First-principles data

Ga3Al2As2Sb3 (I-4m2), (100) surface, 8.4 Å film by HSE06 (remark: doubtful: the cells may differ in a second way, such as a distortion that only some of them made, so their differences needn't come from the stated change) -> slab thickness between the outermost nuclei 7.452 Å
monoclinic Cd2Hg2SeTe3 (Pm), Ag atom occupying a Cd lattice site (Ag_Cd) (next to 1 Se and 3 Te), substitution level 1/8 by r2SCAN+rVV10 (remark: doubtful: it includes the strain energy of another functional's geometry) -> ΔE_sub 1.45 eV
tetragonal Sc5CuAg4 (P4/mmm) by r2SCAN -> D(E_F) 0.68 per eV per atom
hexagonal K2MgSn (P63/mmc) by r2SCAN -> bulk modulus 15 GPa